DFT results

Task: estimate the PW91 result for TaWC2 (P4/mmm, #123).
Answer: volume of the unit cell (4 atoms) 43.36 Å³ and volume per atom 10.84 Å³

Q: What does r2SCAN give for HgZnSe2 (R3m, #160)?
A: The volume of the unit cell (hexagonal axes) is 311.6 Å³, the number of atoms in the cell is 12 and the volume per atom is 25.97 Å³.

Q: What does PBEsol give for CaIrAl3 (I4mm, #107)?
A: The volume of the unit cell (Z = 2) is 192.5 Å³.

Q: What does r2SCAN give for Y6Ni2Pd (Immm, #71)?
A: The volume of the unit cell (Z = 4) is 872.3 Å³.

Task: estimate the LAK result for PdSn (P63/mmc, #194).
Answer: volume of the unit cell (Z = 2) 86.27 Å³ and volume per atom 21.57 Å³

Task: estimate the PET-MAD-S 1.6+D3(BJ) (machine-learned potential) result for Mg2SnBr6 (C2/m, #12).
Answer: volume of the unit cell (18 atoms) 526.9 Å³ and volume per atom 29.27 Å³

Task: estimate the r2SCAN+rVV10 result for TlSe-type thallium indium diselenide.
Answer: volume of the unit cell (16 atoms) 447.0 Å³ and volume per atom 27.94 Å³

Task: estimate the PBEsol result for full-Heusler MnRh2Ti.
Answer: volume of the unit cell (16 atoms) 222.8 Å³ and volume per atom 13.92 Å³

Task: estimate the HSE06 result for MoWAl10 (P312, #149).
Answer: volume of the unit cell 181.9 Å³ and number of atoms in the cell 12

Q: What does PBE give for NaBeSb (P63/mmc, #194)?
A: The volume of the unit cell is 140.7 Å³ and the number of atoms in the cell is 6.

Task: estimate the r2SCAN result for ZrRuGe (P4/nmm).
Answer: volume of the unit cell 106.1 Å³, number of atoms in the cell 6 and volume per atom 17.69 Å³

Q: What does MACE-MPA-0 (machine-learned potential) give for NaZnGa2 (Cmcm, #63)?
A: The volume of the unit cell is 311.8 Å³ and the number of atoms in the cell is 16.

Task: estimate the r2SCAN0 result for AgAuCdGeTe4 (I-4).
Answer: volume of the unit cell 504.4 Å³ and number of formula units Z 2

Task: estimate the r2SCAN result for CaSn2Ge2O9 (C2, #5).
Answer: volume of the unit cell 381.2 Å³, number of formula units Z 2 and volume per atom 13.61 Å³

Task: estimate the HSE06 result for Sr3Zn2O5 (Immm).
Answer: volume of the unit cell (20 atoms) 290.0 Å³

Q: What does r2SCAN give for Rh3In3Sn (R-3m, #166)?
A: The volume of the unit cell (hexagonal axes) is 388.3 Å³ and the number of atoms in the cell is 21.